DFT results

Formula	Symmetry	System	Functional	Net moment [μB/atom]
MnGe₂O₆	No. 15	-	r2SCAN+U	0.0
V₄MoIr₅	No. 123	-	DFT-r2SCAN	0.3
Bi3Te4	R-3m	-	r2SCAN+D4	0.0
V₂O	No. 14	-	DFT-r2SCAN	0.0
TiMnTe₄	No. 164	at 2 GPa	rVV10	0.5
Ba₂MoO₄	No. 71	-	r2SCAN+U	0.0
CsTl₂CuCl₅	No. 97	-	r2SCAN+U+rVV10	0.0
Y2Ni9In	Cmmm	-	DFT-r2SCAN	0.2
Ti₅MoN₆	No. 194	-	DFT-r2SCAN	0.0
Zn(N₃)₂	No. 14	-	r2SCAN+rVV10	0.0
Gd3Ta2N6	I4/mmm	-	DFT-r2SCAN	0.0
TlCuBr₂F	No. 123	-	DFT-r2SCAN	0.0